Simulation summary

Eu-Pt-Bi compound EuPtBi [F-43m] by r2SCAN+rVV10 => volume of the conventional unit cell (Z = 4) 318.0 Å³
TaN [P63/mmc] by AM05 => volume of the conventional unit cell (4 atoms) 42.26 Å³
magnesium palladium carbide (MgPdC) [P1] by DFT-r2SCAN => volume of the conventional unit cell (72 atoms) 969.1 Å³
AlB2-type vanadium diboride [P6/mmm] by DFT-r2SCAN => volume of the conventional unit cell 23.32 Å³, number of atoms in the cell 3, volume per atom 7.773 Å³
InAlPAs [P3m1] by SCAN => volume of the conventional unit cell 96.30 Å³, number of formula units Z 1, volume per atom 24.08 Å³
Ra2CrNbO6 [P63/mmc] by r2SCAN+U => volume of the conventional unit cell 562.8 Å³, number of formula units Z 4
cobalt germanide (Co3Ge) [Cmcm] by DFT-r2SCAN => volume of the conventional unit cell (16 atoms) 180.6 Å³
calcium gallium nitride (Ca3Ga2N4) [Pnnm] by DFT-r2SCAN => volume of the conventional unit cell 249.3 Å³, number of formula units Z 2
WNi5PtCu5 [Cm] by EAM (force field) (remark: doubtful: it relaxed to a cell whose proportions differ from the given one's by over 8%) => volume of the conventional unit cell 281.0 Å³, number of atoms in the cell 24, volume per atom 11.71 Å³
Ni2GeSi [P21/m] by MACE-MPA-0 (machine-learned potential) => volume of the conventional unit cell 103.2 Å³, number of formula units Z 2
potassium samarium selenide (KSmSe2) [R-3m] by DFT-PBEsol => volume of the conventional unit cell (hexagonal axes) 355.1 Å³, number of formula units Z 3
bismuth indium oxide (Bi2InO6) [P42/mnm] by DFT-r2SCAN => volume of the conventional unit cell (Z = 2) 252.0 Å³
ordered Sc0.75Ga0.25N [P4/mmm] by SevenNet-l3i5 (machine-learned potential) => volume of the conventional unit cell 89.57 Å³, number of atoms in the cell 8
lithium bismuth chromium oxide (LiBiCr2O6) [Imm2] by DFT-r2SCAN => volume of the conventional unit cell (Z = 4) 416.8 Å³, volume per atom 10.42 Å³
Ge3S2Se [Immm] by PET-OMat-S (machine-learned potential) => volume of the conventional unit cell (Z = 2) 252.3 Å³
NiAs-type MoN [P63/mmc] by PET-OMAD-S (machine-learned potential) => volume of the conventional unit cell 39.11 Å³, number of formula units Z 2
orthorhombic zirconium(IV) nitride by r2SCANh => volume of the conventional unit cell (Z = 4) 345.8 Å³, volume per atom 12.35 Å³
V-W-Pd compound V5W3Pd4 [Imm2] by PET-OMat-S (machine-learned potential) => volume of the conventional unit cell 355.4 Å³, number of formula units Z 2, volume per atom 14.81 Å³
Hf-Cd compound HfCd [P4/nmm] by DFT-r2SCAN => volume of the conventional unit cell 84.88 Å³, number of atoms in the cell 4, volume per atom 21.22 Å³
SrTaP2Cl [Ima2] by DFT-PBEsol => volume of the conventional unit cell (Z = 4) 455.1 Å³
CaBaHfZrO6 [Pm] by DFT-r2SCAN => volume of the conventional unit cell 141.0 Å³, number of formula units Z 1
antifluorite sodium oxide by revPBE+D3 => volume of the conventional unit cell 164.6 Å³, number of formula units Z 4
cubic STO [Pm-3m] by vdW-DF-C09 => volume of the conventional unit cell 59.28 Å³, number of atoms in the cell 5
Ga6P5As [P3m1] by PET-OMat-S (machine-learned potential) => volume of the conventional unit cell (12 atoms) 256.2 Å³, volume per atom 21.35 Å³
tantalum [Im-3m] by vdW-DF-cx => volume of the conventional unit cell (2 atoms) 35.49 Å³
Cu-Ir-Co-Sn compound CuIrCoSn [F-43m] by SevenNet-0 (machine-learned potential) => volume of the conventional unit cell (Z = 4) 229.3 Å³
Na2Ba(O2)(SO4) [Cmc21] by r2SCAN+rVV10 => volume of the conventional unit cell (40 atoms) 561.6 Å³, volume per atom 14.04 Å³
iridium antimonide (IrSb) [P63/mmc] by DFT-r2SCAN => volume of the conventional unit cell 78.16 Å³, number of formula units Z 2, volume per atom 19.54 Å³
Au-Pd-Sn compound AuPdSn2 [P-31m] by DFT-PBE => volume of the conventional unit cell (Z = 3) 267.4 Å³
Y-Cu-Ag compound YCuAg [C2/m] by r2SCAN+rVV10 => volume of the conventional unit cell (Z = 4) 232.1 Å³, volume per atom 19.34 Å³
Li4SeBr2 [R3m] by r2SCAN+D4 => volume of the conventional unit cell (hexagonal axes, 21 atoms) 452.6 Å³
Al2PAs [P-4m2] by PBE+D4 => volume of the conventional unit cell 171.5 Å³, number of formula units Z 2, volume per atom 21.44 Å³